Simulation summary

NiPS [Pbcn] | r2SCAN+rVV10 | field gradient Vzz (Ni) -10.7 ×10²¹ V/m² | field gradient's asymmetry (Ni) 0.02 | quadrupole coupling size (Ni) 41.9 MHz | highest NQR line (Ni) 20.9 MHz | field gradient Vzz (P) -8.17 ×10²¹ V/m² | field gradient's asymmetry (P) 0.94
ZnSe2C2O6F6 [R-3] | SevenNet-0+D3(BJ) (machine-learned potential) | elastic constant C44 10.08 GPa | highest zone-centre vibration of the computed cell 1091 cm⁻¹ | Poisson's ratio (Hill average) 0.245
AlMoReO6 [P42nm] | DFT-HSE06 | theoretical band gap 0.13 eV
Ca3Ir2Cu2Si4 [Immm] | DFT-r2SCAN | absorption of a small sphere in water (400 to 700 nm) 22 μm²/μm³ | absorption of a small sphere in water (700 to 1350 nm) 5.9 μm²/μm³